With r2SCAN meta-GGA, we obtain for AlAu [Pnma] a largest phonon frequency in the Brillouin zone of 329 cm^-1, an average phonon wavenumber of 163 cm^-1, a Debye temperature θD from the average phonon frequency of 314 K, a max. phononic bandgap width of 69 cm^-1, a zero-point energy of 30.4 meV/atom and a specific heat at constant volume at 298 K of 0.208 J g⁻¹ K⁻¹.
Calculations on GaSbO4 [I41md] with r2SCAN meta-GGA yield a largest phonon frequency in the Brillouin zone of 800 cm^-1, an average phonon wavenumber of 408 cm^-1, a Debye temperature θD from the average phonon frequency of 782 K, a max. phononic bandgap width of 27 cm^-1, a zero-point energy of 75.8 meV/atom and a specific heat at constant volume at 298 K of 0.420 J g⁻¹ K⁻¹.
With r2SCAN meta-GGA, we obtain for Ag2Se4SiZn [I-4] a largest phonon frequency in the Brillouin zone of 416 cm^-1, a highest zone-centre LO frequency of 413 cm^-1, an average phonon wavenumber of 156 cm^-1, a Debye temperature θD from the average phonon frequency of 299 K, a max. phononic bandgap width of 156 cm^-1 and a zero-point energy of 29.0 meV/atom.
With r2SCAN meta-GGA, we obtain for Ruddlesden–Popper O10Sr4Ti3 a largest phonon frequency in the Brillouin zone of 831 cm^-1, a highest zone-centre LO frequency of 751 cm^-1, an average phonon wavenumber of 311 cm^-1, a Debye temperature θD from the average phonon frequency of 596 K, a max. phononic bandgap width of 42 cm^-1 and a zero-point energy of 57.8 meV/atom.
Calculations on Ba2CrS3 [Pnma] with r2SCAN+rVV10 yield a largest phonon frequency in the Brillouin zone of 318 cm^-1, an average phonon wavenumber of 156 cm^-1, a Debye temperature θD from the average phonon frequency of 299 K, a max. phononic bandgap width of 20 cm^-1, a zero-point energy of 29.0 meV/atom and a specific heat at constant volume at 298 K of 0.335 J g⁻¹ K⁻¹.
With r2SCAN meta-GGA, we obtain for GaMg2N4P [Pmn2_1] a largest phonon frequency in the Brillouin zone of 1021 cm^-1, a highest zone-centre LO frequency of 1021 cm^-1, an average phonon wavenumber of 491 cm^-1, a Debye temperature θD from the average phonon frequency of 942 K, a max. phononic bandgap width of 51 cm^-1 and a zero-point energy of 91.4 meV/atom.
Calculations on EuGa2Si2O8 [P-3] with r2SCAN meta-GGA (remark: may be too low, without LO-TO splitting) yield a largest phonon frequency in the Brillouin zone of 1186 cm^-1.
With r2SCAN+U, we obtain for CoCs2F6Na [C2/m] a largest phonon frequency in the Brillouin zone of 521 cm^-1, a highest zone-centre LO frequency of 521 cm^-1, an average phonon wavenumber of 210 cm^-1, a Debye temperature θD from the average phonon frequency of 403 K, a max. phononic bandgap width of 37 cm^-1 and a zero-point energy of 39.1 meV/atom.
Calculations on Br6Na2Te [R-3] with r2SCAN+rVV10 yield a largest phonon frequency in the Brillouin zone of 232 cm^-1, a highest zone-centre LO frequency of 232 cm^-1, an average phonon wavenumber of 111 cm^-1, a Debye temperature θD from the average phonon frequency of 212 K, a max. phononic bandgap width of 20 cm^-1 and a zero-point energy of 20.6 meV/atom.
Calculations on AlLaO3 [Imma] with r2SCAN meta-GGA yield a largest phonon frequency in the Brillouin zone of 768 cm^-1, an average phonon wavenumber of 374 cm^-1, a Debye temperature θD from the average phonon frequency of 717 K, a max. phononic bandgap width of 8 cm^-1, a zero-point energy of 69.5 meV/atom and a specific heat at constant volume at 298 K of 0.437 J g⁻¹ K⁻¹.
With r2SCAN meta-GGA, we obtain for CaF6Zn2 [P-31m] a largest phonon frequency in the Brillouin zone of 491 cm^-1, a highest zone-centre LO frequency of 491 cm^-1, an average phonon wavenumber of 252 cm^-1, a Debye temperature θD from the average phonon frequency of 483 K, a max. phononic bandgap width of 0 cm^-1 and a zero-point energy of 46.9 meV/atom.
Calculations on Te4ThTl4 [C2/m] with r2SCAN+rVV10 yield a largest phonon frequency in the Brillouin zone of 151 cm^-1, a highest zone-centre LO frequency of 151 cm^-1, an average phonon wavenumber of 68 cm^-1, a Debye temperature θD from the average phonon frequency of 131 K, a max. phononic bandgap width of 0 cm^-1 and a zero-point energy of 12.7 meV/atom.